Computed values

- YHfNi10 (Pmmm): r2SCAN D(E<sub>F</sub>) 0.71 per eV per atom
- VPdO<sub>4</sub> (I4<sub>1</sub>md): r2SCAN D(E<sub>F</sub>) 0.028 per eV per atom